First-principles data

With r2SCAN meta-GGA, we obtain for the 193Ir Mössbauer spectrum of tetragonal VRhIr₆ (P4/mmm) an average isomer shift relative to Ir metal of 0.50 mm/s. Calculations on the 193Ir Mössbauer spectrum of tetragonal Hf₄NiIr₃ (I4/mmm) with r2SCAN meta-GGA yield an average isomer shift relative to Ir metal of 1.89 mm/s. Calculations on the 193Ir Mössbauer spectrum of monoclinic Ca₂Ir₂Zn₃Sn (Cm) with r2SCAN meta-GGA yield an average isomer shift relative to Ir metal of 0.69 mm/s. With r2SCAN meta-GGA, we obtain for the 193Ir Mössbauer spectrum of rhombohedral La₆RuIr₂Au (R3) an average isomer shift relative to Ir metal of 3.45 mm/s. Calculations on the 193Ir Mössbauer spectrum of Nb3Rh2Ir3 (Immm) with r2SCAN meta-GGA yield an average isomer shift relative to Ir metal of 1.04 mm/s. With r2SCAN meta-GGA, we obtain for the 193Ir Mössbauer spectrum of FeIr3 (P4/mmm) an average isomer shift relative to Ir metal of 0.23 mm/s. With r2SCAN meta-GGA, we obtain for the 193Ir Mössbauer spectrum of VW2Ir3 (Pmmm) an average isomer shift relative to Ir metal of 0.96 mm/s. With r2SCAN meta-GGA, we obtain for the 193Ir Mössbauer spectrum of tetragonal La₂Ir₄Sb₃As (P-4m2) an average isomer shift relative to Ir metal of -0.68 mm/s. With r2SCAN meta-GGA, we obtain for the 193Ir Mössbauer spectrum of triclinic Zr₄Ir₁₂B₁₅ (P-1) an average isomer shift relative to Ir metal of 0.16 mm/s. Calculations on the 193Ir Mössbauer spectrum of tetragonal La₂MnIr₄Si₃ (P-4m2) with r2SCAN meta-GGA yield an average isomer shift relative to Ir metal of 0.73 mm/s. Calculations on the 193Ir Mössbauer spectrum of tetragonal Ba₂NiIr₃Sn₄ (P-4m2) with r2SCAN meta-GGA yield an average isomer shift relative to Ir metal of 0.18 mm/s. With r2SCAN meta-GGA, we obtain for the 193Ir Mössbauer spectrum of tetragonal Co₄Ir₃ (I4/mmm) an average isomer shift relative to Ir metal of 0.15 mm/s. With r2SCAN meta-GGA, we obtain for the 193Ir Mössbauer spectrum of orthorhombic CaIr₂Ge₄ (Pnma) an average isomer shift relative to Ir metal of 0.28 mm/s. With r2SCAN meta-GGA, we obtain for the 193Ir Mössbauer spectrum of monoclinic TaNbIr₂Ge₂ (Pm) an average isomer shift relative to Ir metal of 1.28 mm/s.